First-principles data

formula  symmetry  system  theory  remark  result
TiNbSi2As2  No. 99  -  DFT-r2SCAN  -  magnitude of the Nb quadrupole coupling constant 24.7 MHz; Nb NQR frequency ν_NQR (highest line) 4.11 MHz; Vzz(Si) -4.07 ×10²¹ V/m²; Si-site field-gradient asymmetry parameter 0.12
Ga3P2As  No. 21  neutral phosphorus monovacancy (site 2 of 3), relative to the pure elements, supercell of 24 atoms  DFT (LDA)  doubtful: it includes the strain energy of another functional's geometry  ΔEf 3.4 eV
Sr4Ni5Pd3Sn2Ge6  No. 42  -  MACE-MPA-0 (machine-learned potential)  -  bulk modulus B0 75 GPa
ZnIrF6  No. 148  (10-11) face, top layer a half-occupied layer of Zn, then F  DFT-r2SCAN  -  surface energy per unit area 0.6 J/m²